Simulation summary

r²SCAN+rVV10 run on Ca3Ni2Ge2Se3 (space group No. 139) finished: total spin moment = 0.00 μB/formula unit
r²SCAN+rVV10 run on RbBaBr3 (space group No. 161) finished: total magnetic moment per formula unit = 0.00 μB
r2SCAN meta-GGA run on Co2As (space group Pnma) finished: total spin moment = 0.00 μB/formula unit
r2SCAN meta-GGA run on Y2MgO (space group No. 166) finished: magnetic moment = 0.00 μB per formula unit
r2SCAN meta-GGA run on Y2ZrN3 (space group C2/m) finished: total spin moment = 0.00 μB per formula unit
GGA-PBEsol run on Pb2CoTeO6 (space group R-3) (remark: other calculations of this phase find no net moment) finished: net moment per formula unit = 3.0 μB
r²SCAN+rVV10 run on RbKPtC2 (space group No. 164) finished: magnetic moment = 0.00 μB per formula unit
GGA-PBE run on Ta3Mn3B2C (space group P-62m) finished: net moment per formula unit = 0.00 μB